1. Na6MnS4 (P63mc): r2SCAN upper bound on the polarization switching barrier 66.7 meV atom⁻¹, upper bound on the polar well depth 66.7 meV atom⁻¹, energy of the nonpolar reference structure relative to the polar phase 66.7 meV atom⁻¹
2. Zr5P2S4 (#166): r2SCAN+rVV10 unscreened free-electron (Drude) plasma energy 2.14 eV, lowest principal unscreened plasma frequency 0.79 eV, lowest plasmon energy 19.61 eV, plasmonic quality factor −ε_1/ε_2 at 633 nm 0.35, total solar absorptance of an opaque surface 45 %, visible light transmission (VLT) through a 10 nm film 31 %
3. SnGeBi2Te5 (R3m): rVV10 lowest q = 0 optical phonon frequency ν_opt (minus sign if imaginary) 22.26 cm-1
4. Pnma FeB(001) on P42/mnm IrO2(101): r2SCAN+rVV10 work of interfacial separation 3.35 J/m², shortest film–substrate distance 1.36 Å, interfacial contact potential -0.669 eV